Computed values

RbKFe2S4 in C2; HSE06; calculated minimum vertical gap between the valence and conduction bands: 2.62 eV
(100)-oriented MgGa2Al2 surface in I4/mmm, 10.3 Å slab; r2SCAN+SOC (remark: doubtful); DOS near EF (about ±0.2 eV): 0.352 states/eV per atom
C10H16CdN2O4S4 in P-1; r2SCAN+rVV10; effective mass of holes in a direction inclined at 7° to [111]: 1.5 m₀; hole band mass in a direction inclined at 18° to [100]: 4.2 m₀
V2Ir3Zn in P4/mmm; HSEsol; calculated band gap: 0.00 eV
Hf6Zn6O in Fd-3m; r2SCAN; single-crystal elastic constant C11: 226 GPa; single-crystal elastic constant C12: 88.4 GPa; single-crystal elastic constant C44: 67.1 GPa
Cs2Ge2SiO7 in P1; r2SCAN+rVV10; density: 4.20 g/cm^3; E_coh: 5.07 eV/atom
P-3m1 ZrS2(0001)/P-3m1 La2O2S(0001); r2SCAN+rVV10 with HSE06 band edges; ΔEv (film relative to the substrate): -0.452 eV; ΔEc (film relative to the substrate): -2.86 eV
Na2S3 in C2/c; r2SCAN+rVV10; atomic volume: 22.0 Å³/atom